DFT results

According to r2SCAN meta-GGA, MoAl5 (R-3c) has a magnetic moment of 0.00 μB/formula unit.
According to r2SCAN meta-GGA, hexagonal Ga3HHf3Ta2 (P63/mcm) has a net moment of 0.00 μB/formula unit.
At the r²SCAN+rVV10 level, monoclinic Ca2O6PtRu (C2/m) (remark: other calculations of this phase find no net moment) shows a magnetic moment of 2.00 μB per formula unit.
At the r²SCAN+U level, cubic Co4FeLiO8 (F-43m) shows a total magnetic moment per formula unit of 0.00 μB.
At the WC level, Pd3Co (P63/mmc) shows a total magnetic moment of 3.14 μB per formula unit.
According to r2SCAN meta-GGA, Ni2BeAlAs (P3m1) has a total magnetic moment per formula unit of 0.00 Bohr magnetons.
According to r²SCAN+rVV10, monoclinic AsO4TlZn (P21) has a net moment of 0.00 μB/formula unit.
According to r²SCANh, triclinic Al9C10Mg5Y (P1) has a magnetic moment of 0.00 μB/formula unit.
At the r²SCAN+rVV10 level, orthorhombic Gd2O4Sn (Immm) shows a total spin moment of 0.00 μB/formula unit.
According to r²SCAN+U+rVV10, rhombohedral Cl6MoNi (R-3) has a total spin moment of 0.00 μB per formula unit.
At the r²SCAN+rVV10 level, Ge4TeS3 (Pmn21) shows a net magnetic moment of 0.00 μB per formula unit.
At the r2SCAN meta-GGA level, cubic As6Mg4Rh7 (Im-3m) shows a total magnetic moment of 0.00 μB/formula unit.